DFT results

* orthorhombic MnV2SbO8 (space group Cmmm): r²SCAN+U elastic constant (C11) 471 GPa, elastic constant (C12) 23.7 GPa, elastic constant (C13) 151 GPa, elastic constant (C22) 506 GPa, elastic constant (C23) 175 GPa, elastic constant (C33) 425 GPa
* Imma SiB3 (010) deposited on P63mc KSnAs (10-10): r²SCAN+rVV10 work of separation 1.18 J/m², shortest distance across 2.54 Å, interface dipole 1.32 eV
* rhombohedral Zn3MoO6 (space group R3), biaxially strained by +2% in the (0001) plane: DFT-r2SCAN (remark: doubtful: two programs disagree under PBEsol) static dielectric constant 17.2
* monoclinic La2IrAgGa (space group P21/m): DFT-r2SCAN unscreened plasma energy of free electrons 2.90 eV, least unscreened plasma energy over polarisations 2.49 eV, lowest plasmon 12.55 eV, plasmonic quality −ε1/ε2 at 633 nm 0.10, sunlight absorbed by an opaque piece 42 %, daylight through a 10 nm film 28 %
* BiMoO4F (space group C2/m), (001) surface, ending in O over Mo, from the bulk band edges: DFT-r2SCAN surface ionization energy 8.88 eV
* tetragonal ordered HgTe0.5S0.5 (space group I-42d): r²SCAN+rVV10 bulk modulus 51 GPa
* monoclinic Pd3Te3Se (space group Cm): SG4 (remark: doubtful: it includes the strain energy of another functional's geometry) formation energy -0.35 eV/atom
* tetragonal titanium phosphide (space group I41md), spin polarization neglected: DFT-r2SCAN formation energy -1.10 eV/atom; vs experimental value: TiP (hexagonal, P63/mmc): formation enthalpy = -283 kJ/mol, or -1.47 eV/atom (298 K)
* monoclinic ordered Ba2Sn0.5Ge0.5Bi2 (space group Cm): optPBE-vdW formation energy -0.73 eV/atom
* Fe2CrAl (space group Fm-3m), (110) surface: BEEF-vdW, on RPBE's structures adsorption energy of O by BEEF-vdW -1.29 eV, adsorption energy of C by BEEF-vdW 1.14 eV, adsorption energy of C less that of O by BEEF-vdW 2.44 eV
* Pm-3m AuZn (110) deposited on I4/mcm Zr2Ni (211): r²SCAN+rVV10 work of separation 3.44 J/m², shortest distance across 2.42 Å, contact potential 0.87 eV
* trigonal Pb2NH (space group P-3m1): HISS+SOC (remark: without LO-TO splitting) highest zone-center phonon frequency 526 cm-1
* tetragonal NbPdGa (space group I4mm): DFT-r2SCAN (remark: metallic, and in good metals electrons carry most of the heat) electronic thermal conductivity by Wiedemann Franz at 300 K 48 W/(m K), bulk over shear modulus 2.45, longitudinal sound speed 5.42 km/s, transverse sound speed 2.79 km/s, mean sound speed 3.12 km/s, Debye temperature 373 K, minimum lattice thermal conductivity 0.98 W/(m K)
* tetragonal Zr4WMn5 (space group P4/mmm): optPBE-vdW net magnetic moment 0.12 μB/atom
* rhombohedral IrPd3As8 (space group R-3): DFT-r2SCAN bulk modulus 132 GPa
* tetragonal AgMg2AlSe4 (space group I-42m), N_{Se}: DD-RSH-CAM (remark: further charges may be stable) transition level above valence band (0/-1) 0.93 eV, transition level below conduction band (0/-1) 2.76 eV
* monoclinic Zn3FeO4 (space group P21): r²SCAN+U net magnetic moment 0.00 μB/atom
* orthorhombic La5PdBi2 (space group Pnma): r²SCAN+rVV10 states at the Fermi level 0.84 per eV per atom
* rhombohedral ordered K2Se0.5S0.5 (space group R-3m): r²SCAN+rVV10 energy above hull 2 meV/atom, cohesive energy 2.86 eV/atom, density 2.11 g/cm³
* KNaLaTaO5 (space group P4/nmm): DFT-r2SCAN electron mass (in the ab plane) 0.85 m_e, electron mass (along c) 1.6 m_e
* monoclinic CsAgO2 (space group C2/c): DFT (LDA) theoretical smallest direct gap 1.270 eV
* tetragonal SrNiGeN (space group P4/nmm): DFT-r2SCAN volume 16.3 Å³/atom
* triclinic BaSnH2Cl8 (space group P-1): r²SCAN+rVV10 mean electron effective mass 0.99 m_e
* rhombohedral Cs2NaP3O9 (10-11) surface (space group R3): DFT-r2SCAN surface energy 0.22 J/m2
* monoclinic MgNi3Al9 (space group C2/m): DFT-r2SCAN bulk modulus 117 GPa
* monoclinic Mg3HgCd2Sb12 (40-1) surface (space group C2): r²SCAN+rVV10 surface energy 0.45 J/m2
* Au2In4Sn (space group I4mm), -3.6% uniaxial strain along [001], other dimensions held: DFT-r2SCAN density of states within about 0.2 eV of the Fermi level 0.411 states/eV per atom, energy relative to the unstrained cell 8.198 meV/atom, uniaxial stress, positive in tension -3.186 GPa
* Ag2Ni3F8 (space group C2/m): r²SCAN+U electrons per atom (filled shells, Ag 4d) 10, band centre from the valence band top (filled shells, Ag 4d) -0.57 eV, electrons per atom (filled shells, Ni 3d) 8.2, band centre from the valence band top (filled shells, Ni 3d) -2.78 eV, electrons per atom (filled shells, F 2p) 5.7, band centre from the valence band top (filled shells, F 2p) -4.22 eV
* CuAu-I ordered In0.5Ga0.5As, V_{As}–Be_{Ga} complex, ordered alloy structure: DFT-HSE06 transition level above valence band (+2/0) 0.05 eV, transition level below conduction band (+2/0) 0.58 eV
* monoclinic Sc2Cr4Al3C3 (space group C2/c): DFT-r2SCAN plasma frequency 1.42 eV, rms Fermi velocity 1.84 ×10⁵ m/s, resistivity times mean free path 49.8 ×10⁻¹⁶ Ω m², lowest plasma frequency 1.21 eV, highest plasma frequency 1.54 eV, resistivity times mean free path along best axis 42.8 ×10⁻¹⁶ Ω m²
* chalcopyrite CdSnAs2 (space group I-42d): DFT-r2SCAN (remark: doubtful: differences from other cells or methods may come from unequal k-meshes, smearings or other settings) mean linear thermal expansion coefficient at 300 K 5.151 10⁻⁶/K, mean Grüneisen parameter at 300 K 0.616; vs experimental value: linear thermal expansion coefficient = 4.7 10⁻⁶/K (300 K)
* monoclinic Mn2VSe6 (space group C2/m), T = 600 K: r²SCAN+rVV10 cubic forces at classical thermal displacements percent of harmonic 29, four phonon percent of heat carrying phonons scattering 17, tunnelling percent of conductivity 7